Simulation summary

When NdIrIn2 (Cmcm) is calculated with r²SCAN, the elastic constant (C44) is 45.2 GPa, the elastic constant (C55) is 70.3 GPa and the elastic constant (C66) is 20.8 GPa.

When positive charge carriers (holes) in Ba2MgBi2 (No. 72) is calculated with r²SCAN with spin–orbit coupling (remark: The undoped crystal's own electrons and holes change the coefficient by 10 μV/K or more up to 10¹⁸ per cm³ at 600 K and up to 10¹⁹ at 900 K, and the second set's often at heavier doping and lower temperature too. Those values hang on the gap, and on giving electrons and holes the same relaxation time. r2SCAN usually makes a gap too narrow. HSE06 gives these bands a gap of 0.51 eV), the highest power factor over relaxation time (with a coefficient of at least 100 microvolt per K, 300 K) is 5.8 ×10¹⁰ W/(m K² s).

When Li4Ba3Bi4 (No. 71) is calculated with r²SCAN+rVV10, the elastic constant (C11) is 66.8 GPa, the elastic constant (C12) is 23.9 GPa, the elastic constant (C13) is 15.9 GPa, the elastic constant (C22) is 51.7 GPa, the elastic constant (C23) is 9.0 GPa and the elastic constant (C33) is 70.5 GPa.

We ran r²SCAN on BaBiO3 (Pm-3m) and found that its mean interband ε2 from 800 to 2500 nm is 0.00.

When Ti5Ta (No. 65) is calculated with PET-OMat-S (machine-learned potential), the lowest optical phonon at the zone centre (negative if imaginary) is -95.18 cm⁻¹.

When FeRh5Pd2 (No. 139) is calculated with r²SCAN, the magnetisation is 0.57 T and the spin polarisation at Fermi level is -9 %.

We ran HSE06 on antisite P on the Al sublattice in Ga3AlP4 (No. 121) and found that its transition level above valence band (+2/+1) is 1.21 eV, its transition level below conduction band (+2/+1) is 1.07 eV, its transition level above valence band (+1/0) is 1.37 eV, its transition level below conduction band (+1/0) is 0.92 eV, its transition level above valence band (0/-1) is 2.16 eV and its transition level below conduction band (0/-1) is 0.13 eV.

We ran r²SCAN on Pd6AlTe (No. 123) and found that its mean Bader basin volume (Pd) is 16.4 Å³, its mean Bader basin volume (Al) is 7.5 Å³ and its mean Bader basin volume (Te) is 18.9 Å³.

When CdAg2C2O6 (No. 147) is calculated with r²SCAN+rVV10, the electron effective mass is 0.53 m_e.

We ran r²SCAN+rVV10 on orthorhombic Gd3GaO6(110)/β-TeO3(01-12) and found that its work of separation is 1.88 J/m², its shortest distance across is 1.95 Å and its interface dipole is -3.12 eV.

In the lab, EuO (Fm-3m) shows an ordered moment of 6.9 μB (rock salt, for Eu). When rock-salt europium(II) oxide is calculated with r²SCAN+D3, the spin moment of Eu is 6.64 μB.

When Cs2Ag2UTe4 (C2/m) is calculated with r²SCAN+rVV10, the hole mass (along b) is 0.35 m_e, the hole mass (at 3° from a) is 2.4 m_e and the hole mass (at 3° from the normal to the ab plane) is 29 m_e.